DFT results

Calculations on Cu2SiSe3 [Cmc21] with r²SCAN yield an electron effective mass m* of 0.16 mₑ.
Calculations on Ba2CuGa4Ge3 [P-4m2] with r²SCAN yield a calculated VBM–CBM gap of 0.00 eV.
Calculations on Nb5Si3B [P63/mcm] with r²SCAN yield an energy below which phonons contribute half of the electrical resistivity at 77 K of 20 meV.
Calculations on BaCa2O3 [Immm] with MACE-MPA-0 (machine-learned potential) yield a frequency of the lowest Γ-point optical mode (negative values denote imaginary frequencies) of -94.66 1/cm.
With r²SCAN, we obtain for CsScSTe [R3m] a cell volume per atom of 30.7 Å3/atom.
Calculations on In4BiSb3S12 [Pm] with HSE yield a calculated VBM–CBM gap of 2.13 eV.
With r2SCAN+U, we obtain for V3O2F6 [P-1] an electron effective mass m* of 8.00 mₑ.
With HSE06+SOC, we obtain for holes in SrNb2O4 [Pbcm] a Seebeck coefficient at 600 K and a carrier concentration of 1e+18 cm⁻³ of 529 uV/K, a Seebeck coefficient at 600 K and a carrier concentration of 1e+19 cm⁻³ of 333 uV/K, a Seebeck coefficient at 600 K and a carrier concentration of 1e+20 cm⁻³ of 152 uV/K and a Seebeck coefficient at 600 K and a carrier concentration of 1e+21 cm⁻³ of 49 uV/K.